Calculated properties

r2SCAN+DMFT at 600 K with a fixed double counting gives Fe2Ni8Ge [C2/m] a resistivity's change with a tenth of the assumed scattering rate of 7 %, a paramagnet's power factor at 600 K by DMFT of 0.4 μW/(cm K²) and a paramagnet's electronic thermal conductivity at 600 K by DMFT of 16.3 W/(m K).